CO8Ti3 (P1) | SevenNet-0 (machine-learned potential) | conventional cell volume (12 atoms) 240.7 Å³
Al4S2SeTe3 (P1) | SCAN+rVV10 | conventional cell volume (10 atoms) 275.8 Å³